First-principles data

Si0.069C0.931 (Fd-3m), substitutionally disordered alloy / DFT (r2SCAN) / mixing enthalpy 242.2 meV/atom / regular-solution coefficient of the mixing energy 3.758 eV per shared site / ρ_calc 3.47 g cm⁻³ / V/V_Vegard − 1 -0.1 %
Cd0.109Zn0.891S (F-43m), substitutionally disordered alloy / DFT (r2SCAN) / mixing enthalpy 7.2 meV/atom / regular-solution coefficient of the mixing energy 0.149 eV per shared site / ρ_calc 4.23 g cm⁻³ / V/V_Vegard − 1 -0.1 %
Cu3V1.5P0.5O8 (P-1), substitutionally disordered alloy / DFT (r2SCAN) / mixing enthalpy 4.0 meV/atom / regular-solution coefficient of the mixing energy 0.139 eV per shared site / spin magnetisation per atom 0.00 μB/atom / ρ_calc 4.48 g cm⁻³ / V/V_Vegard − 1 0.1 %
Cu2.25Ag0.75PS4 (Pmn21), substitutionally disordered alloy / DFT (r2SCAN) / mixing enthalpy 17.1 meV/atom / regular-solution coefficient of the mixing energy 0.243 eV per shared site / ρ_calc 4.38 g cm⁻³ / V/V_Vegard − 1 -0.1 %
Mn3Ag0.5Cu0.5N (Pm-3m), substitutionally disordered alloy / DFT (r2SCAN) / mixing enthalpy 1.6 meV/atom / regular-solution coefficient of the mixing energy 0.031 eV per shared site / spin magnetisation per atom 2.16 μB/atom / ρ_calc 6.96 g cm⁻³ / V/V_Vegard − 1 0.1 %
Ti0.119Ge0.881O2 (P42/mnm), substitutionally disordered alloy / DFT (r2SCAN) / mixing enthalpy 11.9 meV/atom / regular-solution coefficient of the mixing energy 0.340 eV per shared site / ρ_calc 5.96 g cm⁻³ / V/V_Vegard − 1 0.1 %
Fe1.5V1.5Se4 (C2/m), substitutionally disordered alloy / DFT (r2SCAN) / mixing enthalpy 26.0 meV/atom / regular-solution coefficient of the mixing energy 0.243 eV per shared site / ρ_calc 5.87 g cm⁻³ / V/V_Vegard − 1 -4.1 %
ZnSnP1.5As0.5 (I-42d), substitutionally disordered alloy / r2SCAN+rVV10 / mixing enthalpy 3.1 meV/atom / regular-solution coefficient of the mixing energy 0.033 eV per shared site / ρ_calc 4.84 g cm⁻³ / V/V_Vegard − 1 0.0 %
MnAl0.5Ga0.5 (P4/mmm), random alloy / DFT (r2SCAN) / mixing enthalpy -1.7 meV/atom / regular-solution coefficient of the mixing energy -0.014 eV per shared site / spin magnetisation per atom 0.00 μB/atom / ρ_calc 6.13 g cm⁻³ / V/V_Vegard − 1 0.0 %
Ba0.381Sr0.619TiO3 (Pm-3m), substitutionally disordered alloy / DFT (r2SCAN) (remark: The cell didn't keep the structure that is given, since the atoms of one kind of site moved 0.09 Å together, so its values are those of a distorted form) / mixing enthalpy 1.4 meV/atom / regular-solution coefficient of the mixing energy 0.030 eV per shared site / ρ_calc 5.44 g cm⁻³ / V/V_Vegard − 1 0.9 %
Y0.5Sc0.5Ge (Cmcm), substitutionally disordered alloy / DFT (r2SCAN) / mixing enthalpy 24.6 meV/atom / regular-solution coefficient of the mixing energy 0.197 eV per shared site / ρ_calc 5.53 g cm⁻³ / V/V_Vegard − 1 0.5 %
Ti0.744Zr0.256S2 (P-3m1), random alloy / r2SCAN+rVV10 / mixing enthalpy 15.2 meV/atom / regular-solution coefficient of the mixing energy 0.240 eV per shared site / ρ_calc 3.37 g cm⁻³ / V/V_Vegard − 1 0.3 %
In0.5Fe0.5PO4 (Cmcm), substitutionally disordered alloy / r2SCAN+U / mixing enthalpy 6.5 meV/atom / regular-solution coefficient of the mixing energy 0.157 eV per shared site / spin magnetisation per atom 0.00 μB/atom / ρ_calc 4.34 g cm⁻³ / V/V_Vegard − 1 0.2 %
Y0.75Gd0.25VO3 (Pnma), substitutionally disordered alloy / r2SCAN+U / mixing enthalpy 0.6 meV/atom / regular-solution coefficient of the mixing energy 0.015 eV per shared site / spin magnetisation per atom 0.05 μB/atom / ρ_calc 6.00 g cm⁻³ / V/V_Vegard − 1 0.0 %
CuSc0.1Al0.9O2 (R-3m), substitutionally disordered alloy / DFT (r2SCAN) / mixing enthalpy 17.7 meV/atom / regular-solution coefficient of the mixing energy 0.789 eV per shared site / ρ_calc 5.08 g cm⁻³ / V/V_Vegard − 1 0.0 %
Mn0.25Sc0.75Se (Fm-3m), substitutionally disordered alloy / DFT (r2SCAN) / mixing enthalpy 10.5 meV/atom / regular-solution coefficient of the mixing energy 0.112 eV per shared site / ρ_calc 5.18 g cm⁻³ / V/V_Vegard − 1 0.1 %